AcCd2 (Imma); anisotropic Eliashberg theory in r²SCAN; r2SCAN superconducting critical temperature from the anisotropic Eliashberg equations: 2.1 K